r²SCAN+rVV10 run on CuGeAsTe (R3m), interstitial boron finished: volume that one added B atom takes up = 0.4 Å³, change of the cell's net moment with one B atom added = 0.00 μB